DFT results

## trigonal EuSn$_2$Sb$_2$ (space group P$\bar{3}$m1)
r2SCAN+rVV10 results
volume of the unit cell (Z = 1): 165.9 Å³